Computed values

Task: estimate the r2SCAN+U result for PtCu2O4 (C2/m, no. 12).
Answer: cell volume V 155.0 Å³ and number of atoms in the cell 14